Computed values

Formula	Symmetry	Case	Theory	Result
VYCsCl6	P312	-	r²SCAN+U+rVV10	Curie temperature 0.41 K; mean field temperature 0.85 K; Curie Weiss temperature 0.85 K; magnon bandwidth 0.22 meV
RuSi7Ge8	Cm	close pair	r²SCAN	shortest distance between the two Ru atoms 3.866 Å
ZnTi8Sb2	C2/m	-	r²SCAN	net moment 0.00 μB per atom
GaInAg2Se2Te2	C2	-	HSE	calculated band gap 1.14 eV
InAsS3 (101) surface	Pnma	As-terminated, with S and S beneath, from the bulk band edges	HSE	surface electron affinity 4.08 eV
Co3Ir	Cmmm	-	r²SCAN	unscreened plasma energy of free electrons 6.51 eV; least unscreened plasma energy over polarisations 6.26 eV; plasmonic quality −ε1/ε2 at 633 nm 0.29; sunlight absorbed by an opaque piece 31 %; daylight through a 10 nm film 18 %; width of hyperbolic range 0.00 eV
Fe3VTa2	R-3m	+4.5% biaxial strain in the (0001) plane, other dimensions held	PBEsol+DMFT	largest lasting moment of a d shell in the paramagnet 0.513 μB; largest instantaneous moment of a d shell 1.883 μB; mass enhancement of the quasiparticles 1.437
InPtLa3	P21/m	-	r²SCAN	field gradient Vzz (In) -9.88 ×10²¹ V/m²; field gradient's asymmetry (In) 0.30; quadrupole coupling size (In) 184 MHz; highest NQR line (In) 30.5 MHz